First-principles data

crystal, space group, theory, remark, result
UNpCl6, "R-3, No. 148", r²SCAN+U, -, unit cell volume (hexagonal axes) 761.8 Å³; number of atoms in the cell 24
Ru7Cu, "Cmm2, No. 35", r²SCAN, -, unit cell volume 213.3 Å³; number of formula units Z 2
CrGeO3, R-3, MACE-MPA-0 (machine-learned potential), doubtful: it relaxed to a cell whose proportions differ from the given one's by over 8%, unit cell volume (hexagonal axes) 447.2 Å³; number of atoms in the cell 30
wurtzite gallium arsenide, "P63mc, No. 186", LDA, -, unit cell volume (4 atoms) 89.22 Å³
Sr5AgO6, "C2/m, No. 12", MACE-MPA-0 (machine-learned potential), -, unit cell volume 405.8 Å³; number of formula units Z 2
La3AgO5, P21/m, r²SCAN, -, unit cell volume (18 atoms) 321.1 Å³
cobalt digermanide, "Cmce, No. 64", HSE06, -, unit cell volume 333.2 Å³; number of atoms in the cell 24
Cs3La2ErTe6, "C2/m, No. 12", r²SCAN+rVV10, -, unit cell volume 990.2 Å³; number of formula units Z 2; volume per atom 41.26 Å³
Cu3Zn5, P4/mmm, r²SCAN, -, unit cell volume 102.4 Å³; number of formula units Z 1; volume per atom 12.80 Å³
WRe2C, P-6m2, r²SCAN, -, unit cell volume 50.88 Å³; number of formula units Z 1
ZrCoIn, "Pmma, No. 51", r²SCAN, -, unit cell volume 321.8 Å³; number of atoms in the cell 18
O3-NaRhO2, -, MACE-MPA-0+D3(BJ) (machine-learned potential), -, "unit cell volume (hexagonal axes, 12 atoms) 131.3 Å³"
NbAgCu4, "F-43m, No. 216", HSE06, -, unit cell volume (Z = 4) 325.4 Å³
RbKHf6Ti9C12O6, "P-31m, No. 162", r²SCAN, -, unit cell volume 858.2 Å³; number of atoms in the cell 70
alpha-cristobalite silica, "P41212, No. 92", rVV10, -, unit cell volume 166.8 Å³; number of formula units Z 4
TaFe2Rh, "P3m1, No. 156", r²SCAN, -, unit cell volume (Z = 3) 168.5 Å³; volume per atom 14.04 Å³
Ba2Ti2Fe2As4O, "I4/mmm, No. 139", r²SCAN, -, unit cell volume (22 atoms) 454.5 Å³
Hf4C3S, "P63/mmc, No. 194", r²SCAN, -, unit cell volume 219.2 Å³; number of formula units Z 2
GdCo, "I41/amd, No. 141", r²SCAN, -, unit cell volume (Z = 8) 344.2 Å³
Ti2TaMo5, "P42/mmc, No. 131", PET-MAD-S 1.6 (machine-learned potential), -, unit cell volume (16 atoms) 257.4 Å³
NaCl-type cerium monoxide, -, r²SCAN, -, unit cell volume 125.9 Å³; number of formula units Z 4
Sb2Te, P-3m1, r²SCAN+rVV10, -, unit cell volume 90.30 Å³; number of atoms in the cell 3; volume per atom 30.10 Å³
GeBiSbS4, "I-4m2, No. 119", LDA, -, unit cell volume 318.5 Å³; number of formula units Z 2
Ti2NbSb, "P4/mmm, No. 123", r²SCAN+SOC, -, unit cell volume (Z = 1) 72.42 Å³; volume per atom 18.11 Å³
NbFe4, I4/mmm, TM, -, unit cell volume (Z = 2) 124.5 Å³
ScTaAg8, "P4/m, No. 83", WC, -, unit cell volume (10 atoms) 169.9 Å³; volume per atom 16.99 Å³
Na4HgNiO3, "P4/mmm, No. 123", r²SCAN, -, unit cell volume 140.1 Å³; number of formula units Z 1
Zr2IrZn, P21/m, GGA-PBEsol, -, unit cell volume (8 atoms) 146.0 Å³
MgCN2, C2/m, GGA-PBEsol, -, unit cell volume 86.58 Å³; number of formula units Z 2
Y2Pd3ZnSi4, P-4m2, OFR2, -, unit cell volume (10 atoms) 168.2 Å³
ruthenium, "Fm-3m, No. 225", GGA-PBEsol, -, unit cell volume (4 atoms) 53.49 Å³
Ba2PdO4, "Cmmm, No. 65", MACE-MPA-0 (machine-learned potential), -, unit cell volume (14 atoms) 283.1 Å³